We ran DFT (r2SCAN) on B2 LuAu (+1.5% biaxial strain in the (001) plane) and found that its in-plane ρλ product is 10.86 10⁻¹⁶ Ω m², its ρλ along the c-axis is 11.62 10⁻¹⁶ Ω m² and its mean in-plane normal stress in the tension-positive convention is 2.076 GPa.
When CaPbF4 (P4/mmm, No. 123) is calculated with DFT (r2SCAN), the net magnetization is 0.0 μB per atom.
When CsCoI3 (P63/mmc) is calculated with DFT-PBE, the theoretical direct band gap is 0.15 eV.
We ran DFT (r2SCAN) on NaZnSiO3(OH) (P212121, No. 19) and found that its volumetric mass density is 3.27 g/cm3, its energy relative to competing phases is -5 meV per atom and its cohesive energy per atom is 4.78 eV atom⁻¹.
When RhOF (P21/c, No. 14) is calculated with DFT (r2SCAN), the volumetric mass density is 6.87 g/cm3, the energy relative to competing phases is 24 meV per atom and the cohesive energy per atom is 4.33 eV atom⁻¹.
When MoI3Cl6 (R-3, No. 148) is calculated with r²SCAN+U+rVV10, the largest atomic magnetic moment is 2.11 Bohr magnetons, the Js is 0.00 T and the energy advantage of parallel spin alignment over the best alternative arrangement is -8.6 meV per magnetic atom.
When Hg10Te9 (R3m, No. 160) is calculated with DFT (r2SCAN), the volumetric mass density is 7.77 g/cm3, the energy relative to competing phases is 48 meV per atom, the cohesive energy per atom is 1.46 eV atom⁻¹ and the N(EF) is 0.116 per eV per atom.
When hexagonal close-packed elemental lithium is calculated with PET-OMAD-S (machine-learned potential) (remark: without LO-TO splitting), the ω_max(Γ) is 326 cm⁻¹.